{"formula": "Pt6AuAl", "sg": "P4/mmm", "xc": "r2SCAN", "electrons per atom (filled shells, Pt 5d)": 9.0, "band centre from the Fermi level (filled shells, Pt 5d) [eV]": -3.37, "electrons per atom (filled shells, Au 5d)": 9.6, "band centre from the Fermi level (filled shells, Au 5d) [eV]": -4.45, "electrons per atom (filled shells, Al 3p)": 2.1, "band centre from the Fermi level (filled shells, Al 3p) [eV]": -5.10}
{"formula": "monoclinic Sc2V4Fe3C3", "sg": "C2/c, monoclinic", "xc": "r2SCAN", "electrons per atom (filled shells, Sc 3d)": 1.9, "band centre from the Fermi level (filled shells, Sc 3d) [eV]": -2.27, "electrons per atom (filled shells, V 3d)": 3.9, "band centre from the Fermi level (filled shells, V 3d) [eV]": -2.48, "electrons per atom (filled shells, Fe 3d)": 6.7, "band centre from the Fermi level (filled shells, Fe 3d) [eV]": -2.50}
{"formula": "hexagonal LaCo3Ni2", "sg": "P6/mmm, hexagonal", "xc": "r2SCAN", "electrons per atom (filled shells, Ni 3d)": 8.8, "band centre from the Fermi level (filled shells, Ni 3d) [eV]": -1.79}
{"formula": "monoclinic La4CoPt", "sg": "C2/c, monoclinic", "xc": "r2SCAN", "electrons per atom (filled shells, Pt 5d)": 8.9, "band centre from the Fermi level (filled shells, Pt 5d) [eV]": -3.60}
{"formula": "orthorhombic Sr3Al2O5Cl2", "sg": "P2_12_12_1, orthorhombic", "xc": "r2SCAN", "electrons per atom (filled shells, Al 3p)": 0.7, "band centre from the valence band top (filled shells, Al 3p) [eV]": -2.65, "electrons per atom (filled shells, O 2p)": 5.3, "band centre from the valence band top (filled shells, O 2p) [eV]": -1.44, "electrons per atom (filled shells, Cl 3p)": 5.7, "band centre from the valence band top (filled shells, Cl 3p) [eV]": -1.97}
{"formula": "monoclinic RbH5", "sg": "C2/m, monoclinic", "xc": "r2SCAN", "electrons per atom (filled shells, Rb 4p)": 6.0, "band centre from the valence band top (filled shells, Rb 4p) [eV]": -11.61, "electrons per atom (filled shells, H 1s)": 1.1, "band centre from the valence band top (filled shells, H 1s) [eV]": -5.51}
{"formula": "Ti3Ni4Zn", "sg": "R-3m", "xc": "r2SCAN", "electrons per atom (filled shells, Ti 3d)": 3.0, "band centre from the Fermi level (filled shells, Ti 3d) [eV]": -2.48, "electrons per atom (filled shells, Ni 3d)": 8.8, "band centre from the Fermi level (filled shells, Ni 3d) [eV]": -2.48, "electrons per atom (filled shells, Zn 3d)": 9.9, "band centre from the Fermi level (filled shells, Zn 3d) [eV]": -7.33}
{"formula": "monoclinic PtAu(SO4)2", "sg": "C2/m, monoclinic", "xc": "r2SCAN", "electrons per atom (filled shells, Pt 5d)": 8.0, "band centre from the valence band top (filled shells, Pt 5d) [eV]": -3.11, "electrons per atom (filled shells, Au 5d)": 9.6, "band centre from the valence band top (filled shells, Au 5d) [eV]": -1.13, "electrons per atom (filled shells, S 3p)": 1.2, "band centre from the valence band top (filled shells, S 3p) [eV]": -7.76}
{"formula": "hexagonal BaFeO3", "sg": "P6_3/mmc, hexagonal", "xc": "r²SCAN+U", "electrons per atom (filled shells, Ba 5p)": 5.9, "band centre from the Fermi level (filled shells, Ba 5p) [eV]": -10.81, "electrons per atom (filled shells, Fe 3d)": 5.7, "band centre from the Fermi level (filled shells, Fe 3d) [eV]": -5.95, "electrons per atom (filled shells, O 2p)": 5.1, "band centre from the Fermi level (filled shells, O 2p) [eV]": -2.61}
{"formula": "RbNaSnF6", "sg": "Pbcn", "xc": "r2SCAN", "electrons per atom (filled shells, Rb 4p)": 6.0, "band centre from the valence band top (filled shells, Rb 4p) [eV]": -6.27, "electrons per atom (filled shells, Sn 5s)": 0.5, "band centre from the valence band top (filled shells, Sn 5s) [eV]": -4.82, "electrons per atom (filled shells, Sn 5p)": 0.7, "band centre from the valence band top (filled shells, Sn 5p) [eV]": -2.58}
{"formula": "monoclinic In3NpBr6", "sg": "P2_1/c, monoclinic", "xc": "r²SCAN+U", "electrons per atom (filled shells, In 5s)": 1.9, "band centre from the valence band top (filled shells, In 5s) [eV]": -2.68, "electrons per atom (filled shells, In 5p)": 0.8, "electrons per atom (filled shells, Np 6d)": 1.7, "electrons per atom (filled shells, Np 5f)": 4.2, "band centre from the valence band top (filled shells, Np 5f) [eV]": -0.48}
{"formula": "tetragonal ordered La3In0.75Al0.25", "sg": "P4/mmm, tetragonal", "xc": "r2SCAN", "electrons per atom (filled shells, In 5p)": 2.1, "band centre from the Fermi level (filled shells, In 5p) [eV]": -1.20, "electrons per atom (filled shells, Al 3p)": 2.1, "band centre from the Fermi level (filled shells, Al 3p) [eV]": -1.18}